First-principles data

DFT (LDA) gives monoclinic KFeSe2 (space group C2/c, #15) (+1.5% biaxial strain parallel to (001)) a net spin moment of 0.00 μB per atom.

TASK predicts that tetragonal MnCuZn6 (space group P4/mmm, #123) has a net spin moment of 0.47 μB per atom.

LDA+U predicts that monoclinic MnGeBr4 (space group C2/m, #12) (fixed MnGeCl4 cell) has a net spin moment of 0.83 μB per atom.

DFT (r2SCAN) predicts that tetragonal YPdAu2 (space group P4/mmm, #123) has a net spin moment of 0.00 μB per atom.

DFT (r2SCAN) predicts that Mo3Ge5 (space group P-4n2) has a net spin moment of 0.00 μB per atom.

HSE06+D3 gives orthorhombic CrCl2 (space group Pnnm, #58) (remark: D3 may have made this false; in its own antiferromagnetic order) a net spin moment of 0.00 μB per atom.

r2SCAN+rVV10 gives rhombohedral La8Ir3AsTe4 (space group R-3m, #166) a net spin moment of 0.04 μB per atom.

DFT (r2SCAN) gives tetragonal CrNi14Ge (space group P4/mmm, #123) a net spin moment of 0.31 μB per atom.

DFT (PBEsol) gives tetragonal TiCo4Be3 (space group P4/mmm, #123) a net spin moment of 0.00 μB per atom.

r2SCAN+rVV10 predicts that orthorhombic Ba3PdI2 (space group Immm, #71) has a net spin moment of 0.00 μB per atom.

DFT (LDA) predicts that Fe2Pt3Pd7 (space group C2/m) (+1.8% shear strain between [010] and [100]) has a net spin moment of 0.74 μB per atom.

DFT (r2SCAN) gives tetragonal Ni5Pt4 (space group I4/mmm, #139) a net spin moment of 0.63 μB per atom.

r2SCAN+rVV10 gives NaCdSbS3 (space group C2/c) a net spin moment of 0.00 μB per atom.

DFT (r2SCAN) gives orthorhombic MnRh (space group Cmmm, #65) a net spin moment of 0.61 μB per atom.

DFT (r2SCAN) gives cubic ScTiZnGa (space group F-43m, #216) a net spin moment of 0.00 μB per atom.

r2SCAN+U+rVV10 gives FrBiMnCl6 (space group P312) a net spin moment of 0.56 μB per atom.